First-principles data

When Ta2AsO6F [Imma, No. 74] is calculated with HSE06 with spin-orbit coupling where it matters, at 300 K, the electron density-of-states effective mass (HSE06) is 0.72 m₀.